{"formula": "Zn3Hg3S4Te2", "sg": "P3m1", "xc": "r²SCAN", "unit cell volume (12 atoms) [Å³]": 307.0, "volume per atom [Å³]": 25.58}